First-principles data

Within r2SCAN meta-GGA, La₂Ni₄AgP₃ [P4̄m2] is found to have a stiffness coefficient c11 of 185 GPa, a stiffness coefficient c12 of 100 GPa, a stiffness coefficient c13 of 116 GPa, a stiffness coefficient c33 of 198 GPa, a stiffness coefficient c44 of 46.9 GPa and a stiffness coefficient c66 of 41.0 GPa.